Al5As4Sb (I-4) was studied in PET-MAD-S 1.6 (machine-learned potential), where its conventional cell volume equals 482.9 Å³ and its number of formula units Z equals 2.
CrPoAt (P21/m) was studied in r2SCAN+rVV10, where its conventional cell volume equals 193.6 Å³ and its number of atoms in the cell equals 6.